Calculated properties

At the HSE06 on a learned potential's paths level, Zn diffusion via vacancies in orthorhombic ZnGeN2 (ion charge: 2, path: the easiest) shows a migration barrier of 1.25 eV.
At the r2SCAN+rVV10 level, H2Si2O3 [R-3, no. 148] shows an electron density of states mass of 1.4 m_e, an effective density of conduction states at 300 K of 4.1e+19 per cm³, a distance to the next conduction band of 0.58 eV, a hole mass of 12 m_e, a hole density of states mass of 7.2 m_e and an effective density of valence states at 300 K of 4.9e+20 per cm³.
At the HSE06 level, O_i in brownmillerite Sr2In2O5 (remark: further charges may be stable) shows a transition level above valence band (0/-2) of 0.99 eV and a transition level below conduction band (0/-2) of 1.31 eV.
At the r²SCAN level, cubic Na3SbSe4 [I-43m] shows a density-of-states mass of the electrons of 0.59 mₑ, a density-of-states mass of the holes of 2.55 mₑ, an electrons' least distance to the next band, among the states near their edge of 2.08 eV, an electron mass in the lightest direction of 0.62 mₑ, an electron mass in the heaviest direction of 0.62 mₑ and a distance from the electrons' edge to the other spin's of 0.00 eV.
According to r2SCAN with HSE06 band edges, H_i in Na2CuH3 [Cmce, no. 64] has a unpaired electrons (charge +1) of 0.00, a unpaired electrons (charge 0) of 1 and a unpaired electrons (charge -1) of 0.00.
According to r²SCAN, YMoGe3 [P63/mmc, no. 194] has a mean Bader charge (Y) of 1.75 e, a mean Bader charge (Mo) of 0.35 e and a mean Bader charge (Ge) of -0.70 e.
According to optB88-vdW, Hf_La in LaZnAl2Si [I4mm, no. 107] (1 out of 9) has a density of states within about 0.4 eV of the Fermi level of 0.470 states/eV per atom.
At the HSE06 + spin-orbit coupling level, holes in Na2W4O13 [C2/m] shows a Seebeck coefficient at 600 K (doping 1e+18 per cm³) of 751 μV/K, a Seebeck coefficient at 600 K (doping 1e+19 per cm³) of 552 μV/K, a Seebeck coefficient at 600 K (doping 1e+20 per cm³) of 354 μV/K and a Seebeck coefficient at 600 K (doping 1e+21 per cm³) of 156 μV/K.
At the r2SCAN+rVV10 level, RbTl2Br4 [P2/m, no. 10] shows a mean electron mass of 3.30 m_e.
According to r2SCAN+rVV10, Y3SBr7 [P3m1, no. 156] has a field gradient Vzz (Y) of -2.02 ×10²¹ V/m², a field gradient's asymmetry (Y) of 0.97, a field gradient Vzz (S) of 0.13 ×10²¹ V/m², a field gradient's asymmetry (S) of 0.00, a quadrupole coupling size (S) of 0.218 MHz and a highest NQR line (S) of 0.109 MHz.
According to r2SCAN+U, Ti4O5 [I4/m, no. 87] has a thermal expansion at 300 K (a) of 7.9 ppm/K, a thermal expansion at 300 K (b) of 7.9 ppm/K and a thermal expansion at 300 K (c) of 5.2 ppm/K.
At the r2SCAN+rVV10 level, SrPd5(10-10) [P6/mmm] on AgCd2GaS4(010) [Pmn21] shows a shortest distance across of 2.33 Å and an interface dipole of -0.14 eV.
According to r²SCAN, La7Ru3 [Pnma] has a nearest neighbours (La–Ru) of 2.53 Å.
At the r²SCAN level, TaFeRuGa [F-43m, no. 216] (temperature: 300 K) shows a frequency below which heat is carried (50%) of 101 cm-1 and a frequency below which heat is carried (90%) of 205 cm-1.
At the LDA level, CaPdGa2Si [I4mm] shows a density of states within about 0.2 eV of the Fermi level of 0.338 states/eV per atom.
According to r2SCAN+rVV10 shifted to the HSE06 gap, AuAsSe [P21/c] has a refractive index at long wavelengths of 3.92, an electronic permittivity of 15.3, a refractive index at 589 nm of 4.83, a birefringence at long wavelengths of 1.124, a birefringence at 589 nm of 2.980 and an onset of direct absorption at 1 per μm of 1.27 eV.